formula; symmetry; functional; result
CH2ClI; Pna2_1; rVV10; volume of the conventional unit cell (Z = 8) 768.0 Å³
AlMoNb2; P4/mmm; r²SCAN; volume of the conventional unit cell (Z = 1) 67.34 Å³